{"formula": "C14 Laves phase DyOs2", "case": "(10-11)-oriented surface, top layer Os, then DyOs and, on the other side, top layer DyOs, then Dy", "xc": "r²SCAN", "mean surface excess energy per unit area [J/m2]": 2.34, "mean direction-averaged surface stress (tensile positive) [N/m]": 3.1}
{"formula": "V5Al2C3", "sg": "R-3m", "case": "(0001) surface, ending in Al over V and C and, on the other side, ending in V over C", "xc": "r²SCAN", "mean surface excess energy per unit area [J/m2]": 2.42, "mean direction-averaged surface stress (tensile positive) [N/m]": 0.3}
{"formula": "Sc6Se2S", "sg": "P21/c", "case": "(010) surface, ending in half a plane of Sc over S and, on the other side, ending in half a plane of Sc over Se", "xc": "r²SCAN", "mean surface excess energy per unit area [J/m2]": 1.26, "mean direction-averaged surface stress (tensile positive) [N/m]": 1.3}
{"formula": "SrCu2Ga", "sg": "R-3m", "case": "(10-11) surface, ending in Cu over Sr and, on the other side, ending in Ga over Cu", "xc": "r²SCAN", "mean surface excess energy per unit area [J/m2]": 1.18, "mean direction-averaged surface stress (tensile positive) [N/m]": 0.2}
{"formula": "Mn2Al3", "sg": "P4132", "case": "(100) surface, ending in Al over Mn", "xc": "r²SCAN", "mean surface excess energy per unit area [J/m2]": 1.53, "mean direction-averaged surface stress (tensile positive) [N/m]": 1.0}
{"formula": "Mg3Rh4Sb", "sg": "R-3m", "case": "(0001) surface, ending in Rh over Sb and, on the other side, ending in Mg over Rh", "xc": "r²SCAN", "mean surface excess energy per unit area [J/m2]": 1.80, "mean direction-averaged surface stress (tensile positive) [N/m]": 1.5}
{"formula": "monoclinic AgAlTeS", "sg": "Cc", "case": "(110)-oriented surface, top layer Ag, then Te and, on the other side, top layer Te, then Al", "xc": "r2SCAN+rVV10", "mean surface excess energy per unit area [J/m2]": 0.48, "mean direction-averaged surface stress (tensile positive) [N/m]": 0.6}
{"formula": "KV4O10", "sg": "Cmcm", "case": "(010) surface, ending in 2 O over KO2 and, on the other side, ending in 2 O over 2 V and 2 O", "xc": "r²SCAN", "mean surface excess energy per unit area [J/m2]": 0.72, "mean direction-averaged surface stress (tensile positive) [N/m]": 0.8}
{"formula": "cubic La6Mg23C (lanthanum magnesium carbide)", "sg": "Fm-3m", "case": "(100)-oriented surface, top layer 4 Mg, then 4 Mg and La and, on the other side, top layer La4Mg3C, then 4 Mg", "xc": "r²SCAN", "mean surface excess energy per unit area [J/m2]": 0.84, "mean direction-averaged surface stress (tensile positive) [N/m]": 0.5}
{"formula": "tetragonal SrCu2Ge2 (strontium copper germanide)", "sg": "I4/mmm", "case": "(001)-oriented surface, top layer Ge, then 2 Cu and, on the other side, top layer Sr, then Ge", "xc": "r²SCAN", "mean surface excess energy per unit area [J/m2]": 1.14, "mean direction-averaged surface stress (tensile positive) [N/m]": -0.1}
{"formula": "rhombohedral Bi10Te3 (bismuth telluride)", "sg": "R-3m", "case": "(0001)-oriented surface, top layer Bi, then Bi, Bi, Bi, Bi, Bi and Bi and, on the other side, top layer Te, then Bi", "xc": "r2SCAN+rVV10", "mean surface excess energy per unit area [J/m2]": 0.24, "mean direction-averaged surface stress (tensile positive) [N/m]": 0.6}
{"formula": "orthorhombic intermetallic V2PdPt3", "sg": "Pmm2", "case": "(010)-oriented surface, top layer VPt2, then VPdPt and, on the other side, top layer VPdPt, then VPt2", "xc": "r²SCAN", "mean surface excess energy per unit area [J/m2]": 2.61, "mean direction-averaged surface stress (tensile positive) [N/m]": 1.9}